DFT results

The (110) surface plane of AlAg4Sc5 in P4/mmm, tetragonal (4.8 Å film) was studied in PBEsol, where its theoretical electronic band gap equals 0.00 eV. GaSCl in R3m, rhombohedral was studied in HSE06+D3(BJ), where its theoretical electronic band gap equals 3.97 eV. Within HSE06, CsH3PO3F in P21/c is found to have a theoretical electronic band gap of 8.50 eV. Ca2Pd6Sb3 in P-62m was studied in r2SCAN, where its theoretical electronic band gap equals 0.00 eV. Within PBEsol+DMFT, Ni3CaSi2 in P6/mmm, hexagonal (-1% biaxial strain in the (10-10) plane) is found to have a theoretical electronic band gap of 0.00 eV. Sn3Mg3Se2Te4 in C2/m, monoclinic was studied in HSE06, where its theoretical electronic band gap equals 0.31 eV. C5H4Br13Cu5N in P-1, triclinic was studied in r2SCAN+rVV10, where its theoretical electronic band gap equals 0.51 eV. C8H12Cl4N4O2V2 in P-1, triclinic was studied in r2SCAN+D3(BJ), where its theoretical electronic band gap equals 2.17 eV. Within r2SCAN+D4, RbLi2PSe4 in I-42m, tetragonal is found to have a theoretical electronic band gap of 1.88 eV. Cr3VSeS5 in P1, triclinic was studied in HSE06 (remark: not the ground state), where its theoretical electronic band gap equals 1.14 eV. Within r2SCAN, Pd3Sc2Y in P4/mmm, tetragonal is found to have a theoretical electronic band gap of 0.00 eV. IrSiSe in P21/c, monoclinic was studied in G0W0 with spin-orbit coupling, where its theoretical electronic band gap equals 1.55 eV.